Simulation summary

We ran DFT-HSE06 on GeLiLuPd in F-43m and found that its calculated direct band gap is 1.010 eV and its harmonic average of the effective mass of holes over crystal directions is 0.175 m0.

When C16H15CdClN2O2S in P-1 is calculated with r2SCAN+rVV10 shifted to the HSE06 gap, the calculated offset of the absorption onset above the band gap is 0.08 eV, the optical absorption edge at 10 μm⁻¹ (direct transitions only) is 2.81 eV, the α_dir(589 nm) is 0.00 per μm and the theoretical maximum power conversion efficiency of a 0.5 μm thick solar cell from direct absorption is 8.5 %.

We ran DFT-HSE06 on Br8CsCu2Mo in C2/m and found that its maximum magnitude of the atomic-sphere moment μ(Mo) is 2.14 Bohr magnetons and its maximum magnitude of the atomic-sphere moment μ(Cu) is 0.56 Bohr magnetons.

When a Bi2OS2(001) [P4/nmm]/PbTe(100) [Fm-3m] stack is calculated with r2SCAN+rVV10 with HSE06 band edges, the ΔEv (Bi2OS2 relative to PbTe) is -0.735 eV and the ΔEc (Bi2OS2 relative to PbTe) is -0.181 eV.

When a Ga atom occupying a Hf lattice site neighboring a Ti atom occupying a Hf lattice site (Ga_Hf–Ti_Hf) in HfO4Zr in Pc (chemically ordered alloy) is calculated with PBE0 (remark: the host may rearrange around Ga_Hf–Ti_Hf(+2); the host may rearrange around Ga_Hf(+1)), the binding energy for (Ga_Hf-Ti_Hf)²⁺ formed from Ga_Hf¹⁺ + Ti_Hf¹⁺ (positive if bound) is 0.24 eV.

We ran r2SCAN+U on Br6Mn15O20 in Fm-3m (temp. 600 K) (remark: These force constants put the top of the spectrum at 667 cm⁻¹, where frozen waves give 708, so the fit is doubtful) and found that its cutoff frequency for 50% of the phonon heat transport in 100 nm grains is 58 cm-1 and its cutoff frequency for 90% of the phonon heat transport in 100 nm grains is 241 cm-1.

We ran EAM (force field) on Al6NiTi in C2/m (at 10 GPa) (remark: doubtful: it relaxed to a cell whose proportions differ from the given one's by over 8%) and found that its mean atomic volume is 14.7 Å3/atom.

When As2CsH2O8Sc in P-1 is calculated with DFT-r2SCAN, the compression modulus is 45 GPa.

We ran PBEsol+SOC on AuIn4Ni7 in P-6m2 and found that its density of states within about 0.4 eV of the Fermi energy is 0.767 states/eV per atom.

When amorphous Y2O3-doped Al2O3 (22 mol% Y2O3) is calculated with r2SCAN+rVV10 (remark: a learned potential made the glass), the optical dielectric constant is 3.01 and the total static dielectric constant is 10.2.

When Ba3MgO9Pt2 in P6_3/mmc (temp. 600 K) is calculated with DFT-r2SCAN (remark: metallic, and in good metals electrons carry most of the heat; the lattice part leaves out scattering by electrons, so may be too high), the lattice thermal conductivity along the a axis within a single 100 nm grain is 1.4 W m-1 K-1, the lattice contribution to the thermal conductivity along b within one grain of size 100 nm is 1.4 W m-1 K-1 and the κL along c in a single 100 nm grain is 1.5 W m-1 K-1.

When As2BaCu2O8 in P-1 is calculated with DFT-r2SCAN, the compression modulus is 52 GPa.

When BaCa2Bi2 in P-3m1 (at 600 K) is calculated with r2SCAN+rVV10, the percentage ratio of third-order to harmonic forces under classical thermal sampling is 29, the four-phonon scattering as a percentage of all scattering of heat-carrying phonons is 18 and the percentage contribution of tunneling to thermal conductivity is 4.

When CoRuY4 in C2/c is calculated with DFT-r2SCAN, the calculated band gap is 0.00 eV.

We ran DFT-r2SCAN on CdZn3Se4 in P-4m2 and found that its mean atomic volume is 24.0 Å3/atom.

We ran r2SCAN+rVV10 on a film of Pd(001) on TiO2-terminated SrTiO3(001) (cubic perovskite type) (remark: this method failed a lab check: a work of adhesion's change between two substrates) and found that its W_sep is 1.51 J/m², its work of adhesion (capped at twice the metal surface energy) is 1.51 J/m² and its contact angle is 106 degrees.

We ran DFT-r2SCAN on L21 Cu2InLu and found that its density of electronic states at εF is 0.33 per eV per atom.

When Te2Zr3 in I4/mmm is calculated with r2SCAN+rVV10, the mean atomic volume is 25.7 Å3/atom.

When CuHfS3Sn in Pmma is calculated with r2SCAN+rVV10, the d_interlayer (bulk) is 7.40 Å and the shortest interlayer contact is 3.41 Å.

When Ga5Ni4Ru in P4/mmm is calculated with MACE-MPA-0 (machine-learned potential), the mean atomic volume is 12.8 Å3/atom.

When a P2Ti2O9/4H-SiC gate stack is calculated with r2SCAN with hybrid band edges (remark: a learned potential made the glass), the hole injection barrier is 1.902 eV.

We ran r2SCAN + SOC on CdSb4Sn2Zn in I-4 (remark: The undoped crystal's own electrons and holes change the coefficient by 10 μV/K or more up to 10¹⁹ per cm³ at 300 K, up to 10¹⁹ at 600 K and up to 10²⁰ at 900 K, and the second set's often at heavier doping and lower temperature too. Those values, of which some even have their sign reversed, hang on the gap, and on giving electrons and holes the same relaxation time. r2SCAN usually makes a gap too narrow) and found that its undoped electrical conductivity over relaxation time along the a axis at 300 K is 0.39 ×10¹⁸ per Ω m s, its undoped electrical conductivity over relaxation time along the a axis at 600 K is 1.5 ×10¹⁸ per Ω m s, its undoped electrical conductivity over relaxation time along the a axis at 900 K is 3.6 ×10¹⁸ per Ω m s, its undoped conductivity σ along lattice vector c divided by scattering time τ at 300 K is 0.36 ×10¹⁸ per Ω m s, its undoped conductivity σ along lattice vector c divided by scattering time τ at 600 K is 1.4 ×10¹⁸ per Ω m s and its undoped conductivity σ along lattice vector c divided by scattering time τ at 900 K is 3.2 ×10¹⁸ per Ω m s.

We ran DFT-HSE06 on Nb vacancy in BaNbSbO6 in P-31c and found that its acceptor ionization energy (0/1−) is 2.41 eV, its (0/1−) charge transition level below the CBM is 1.80 eV, its (1−/3−) charge transition level above the VBM is 3.18 eV, its (1−/3−) charge transition level below the CBM is 1.03 eV, its (3−/5−) charge transition level above the VBM is 4.00 eV and its (3−/5−) charge transition level below the CBM is 0.20 eV.

We ran DFT-r2SCAN on PrCrB4 in Pbam (remark: 4f moments left out) and found that its largest site-resolved magnetic moment is 1.88 Bohr magnetons, its spontaneous magnetization is 0.00 T, its magnitude of the spin polarization at the Fermi level is 0.00 % and its E(lowest non-FM order) − E(FM) is -272 meV per magnetic atom.